Simulation summary

Within r2SCAN+U, O₃Sr₂Zn (space group Immm, no. 71) is found to have a net magnetic moment per f.u. of 0.00 μ_B.
MnMo₄Ta₅ (space group C2/m, no. 12) was studied in DFT-r2SCAN, where its net magnetic moment per f.u. equals 0.00 μ_B.
Within DFT-r2SCAN, N₄YZr₃ (space group P6₃mc, no. 186) is found to have a net magnetic moment per f.u. of 0.00 μ_B.
Within DFT-r2SCAN, CoFe₅Si₂ (space group P-4m2, no. 115) is found to have a net magnetic moment per f.u. of 12.16 μ_B.
Within DFT-r2SCAN, AgPSe (space group Cmc21) is found to have a net magnetic moment per f.u. of 0.00 μ_B.
Within TM, TiAu2Ga (space group P4/mmm) (remark: another spin order may be lower) is found to have a net magnetic moment per f.u. of 0.88 μ_B.
Within DFT-r2SCAN, PtF3 (space group R-3) is found to have a net magnetic moment per f.u. of 1.0 μ_B.
Within DFT-r2SCAN, lithium hexafluororhodate(IV) (space group P4₂/mnm, no. 136) (remark: the magnetic order is undecided) is found to have a net magnetic moment per f.u. of 1.00 μ_B.
BrFeO₃Sr₂ (space group P4/nmm, no. 129) was studied in r2SCAN+U+rVV10, where its net magnetic moment per f.u. equals 0.00 μ_B.
Co₉MoV₂ (space group R3m, no. 160) was studied in DFT-PBE, where its net magnetic moment per f.u. equals 0.1 μ_B.
Within DFT-r2SCAN, CoLi₃Ni₄O₈ (space group C2/m, no. 12) (remark: the magnetic order is undecided) is found to have a net magnetic moment per f.u. of 2.00 μ_B.
BaFeLuO₆Sr (space group F-43m, no. 216) was studied in DFT-r2SCAN (remark: another spin order may be lower), where its net magnetic moment per f.u. equals 3.0 μ_B.
BaMg₂₆Se₂₇ (space group Fm-3m, no. 225) was studied in r2SCANh, where its net magnetic moment per f.u. equals 0.00 μ_B.
Within DFT-PBE, OsSi₂Ta₆ (space group I4/mcm, no. 140) is found to have a net magnetic moment per f.u. of 0.00 μ_B.
Within DFT-r2SCAN, NbNiSi (space group Pnma, no. 62) is found to have a net magnetic moment per f.u. of 0.00 μ_B.
Within SCAN, Fe3CoAu2 (space group P3m1) (remark: another spin order may be lower) is found to have a net magnetic moment per f.u. of 10.65 μ_B.
Within DFT-r2SCAN, AsNpTe (space group P4/nmm, no. 129) (remark: other calculations of this phase find no net moment) is found to have a net magnetic moment per f.u. of 3.57 μ_B.
Within BLYP, CeNaP₂Se₆ (space group P2₁/c, no. 14) is found to have a net magnetic moment per f.u. of 1.0 μ_B.
CrIr3 (space group P2/m) was studied in DFT-PBEsol (remark: not the ground state; doubtful: it relaxed to a cell whose proportions differ from the given one's by over 8%), where its net magnetic moment per f.u. equals 0.00 μ_B.
Cl₆Fe₂Pd (space group C2/c, no. 15) was studied in r2SCAN+U+rVV10, where its net magnetic moment per f.u. equals 0.00 μ_B.
Within DFT-r2SCAN, Sc2GaC (space group P63/mmc) is found to have a net magnetic moment per f.u. of 0.00 μ_B.
Within r2SCAN+rVV10, Al₂As₄Cs₂Hf (space group P4₂/mcm, no. 132) is found to have a net magnetic moment per f.u. of 0.00 μ_B.
Within DFT-r2SCAN, RbAuPo (space group P63/mmc) is found to have a net magnetic moment per f.u. of 0.00 μ_B.
F₆Li₂V (space group P4₂/mnm, no. 136) was studied in r2SCAN+U, where its net magnetic moment per f.u. equals 1.00 μ_B.
GaTeBr (space group P21/c) was studied in DFT-PBE, where its net magnetic moment per f.u. equals 0.00 μ_B.
Co₆Fe₂NiY₃ (space group R-3m, no. 166) was studied in DFT-PBEsol, where its net magnetic moment per f.u. equals 10.69 μ_B.
Within r2SCAN+rVV10, AlBa₄In₇Te₁₆ (space group Pm, no. 6) is found to have a net magnetic moment per f.u. of 0.00 μ_B.
full-Heusler Fe₂SnTi was studied in DFT-r2SCAN, where its net magnetic moment per f.u. equals 0.00 μ_B.
C₂Nb₅ (space group C2/c, no. 15) was studied in DFT-r2SCAN, where its net magnetic moment per f.u. equals 0.00 μ_B.
HfMg₃Mn₂N₆ (space group C2/m, no. 12) was studied in PBEsol+SOC (remark: not the ground state), where its net magnetic moment per f.u. equals 6.00 μ_B.
wolframite-type NiMoO4 (space group P2/c) was studied in DFT-r2SCAN, where its net magnetic moment per f.u. equals 0.00 μ_B.
Within DFT-r2SCAN, IrMnMoTa (space group P-43m, no. 215) (remark: doubtful; another spin order may be lower) is found to have a net magnetic moment per f.u. of 3.11 μ_B.